{"formula": "Mg2Ni3Al", "sg": "P63/mmc", "xc": "r2SCAN", "real part of the dielectric constant at a wavelength of 633 nm": -8.9, "ε2 at 633 nm": 17}
{"formula": "CaNiZn", "sg": "C2/m, #12", "xc": "r2SCAN", "real part of the dielectric constant at a wavelength of 633 nm": -5.3, "ε2 at 633 nm": 11}